Simulation summary

We ran r²SCAN, against HSE06's band edges on interstitial C (C_i) in Al2SnO4 in Ama2, orthorhombic and found that its donor level below the CBM is 2.81 eV, its E_A − E_V is 2.59 eV and its deepest defect transition level, from the nearer of the VBM and CBM is 2.09 eV.

We ran r²SCAN, against HSE06's band edges on interstitial S (S_i) in BiTaO4 in P-1, triclinic and found that its donor level below the CBM is 2.12 eV, its E_A − E_V is 2.05 eV and its deepest defect transition level, from the nearer of the VBM and CBM is 2.05 eV.

When Cu replacing Zn (Cu_Zn) in Zn2AlVN4 in Pc, monoclinic is calculated with r²SCAN, against HSE06's band edges, the donor level below the CBM is 2.78 eV, the E_A − E_V is 1.56 eV, the deepest defect transition level, from the nearer of the VBM and CBM is 1.56 eV, the photon energy ħω_max at the maximum of the defect emission band is 1.62 eV and the classical capture barrier is 2.47 eV.

When interstitial H (H_i) in orthorhombic CaTiO3 in Pnma, orthorhombic is calculated with a hydrogen-like model (on r²SCAN's band mass) (remark: a hydrogen-like estimate), the donor level below the CBM is 0.00 eV and the deepest defect transition level, from the nearer of the VBM and CBM is 0.00 eV.

When interstitial Mn (Mn_i) in Zn3TeS2 in Cc, monoclinic is calculated with r²SCAN, against HSE06's band edges, the donor level below the CBM is 0.52 eV, the E_A − E_V is 2.53 eV and the deepest defect transition level, from the nearer of the VBM and CBM is 0.71 eV.

When interstitial H in NiAs-type MgTe in P63/mmc is calculated with r²SCAN, against HSE06's band edges, the donor level below the CBM is 0.26 eV, the E_A − E_V is 1.42 eV, the deepest defect transition level, from the nearer of the VBM and CBM is 0.26 eV and the H⁺ interstitial formation energy at the valence band edge is 1.15 eV.

When interstitial H (H_i) in Ge3Ir2Te3 in R-3, rhombohedral is calculated with r²SCAN, against HSE06's band edges, the donor level below the CBM is 0.75 eV, the E_A − E_V is 0.49 eV, the deepest defect transition level, from the nearer of the VBM and CBM is 0.49 eV and the H⁺ interstitial formation energy at the valence band edge is 0.84 eV.

When Pd on Ge's site in ZnBeGe2N4 in I-4 is calculated with r²SCAN, against HSE06's band edges, the donor level below the CBM is 2.90 eV, the E_A − E_V is 1.95 eV and the deepest defect transition level, from the nearer of the VBM and CBM is 1.88 eV.

We ran r²SCAN, against HSE06's band edges on interstitial Cu (Cu_i) in Be4SiN4 in Pnnm, orthorhombic and found that its donor level below the CBM is 1.15 eV and its deepest defect transition level, from the nearer of the VBM and CBM is 1.28 eV.

We ran r²SCAN, against HSE06's band edges on interstitial Se (Se_i) in InGa3O6 in P-1, triclinic and found that its donor level below the CBM is 1.63 eV and its deepest defect transition level, from the nearer of the VBM and CBM is 1.81 eV.

We ran a hydrogen-like model (on r²SCAN+rVV10's band mass) on interstitial Ga (Ga_i) in monoclinic As2Te3 (remark: a hydrogen-like estimate) and found that its donor level below the CBM is 0.00 eV.

When interstitial Fe (Fe_i) in Cu2CdGeTe2S2 in C2, monoclinic is calculated with r²SCAN, against HSE06's band edges, the donor level below the CBM is 0.19 eV, the E_A − E_V is 0.85 eV and the deepest defect transition level, from the nearer of the VBM and CBM is 0.42 eV.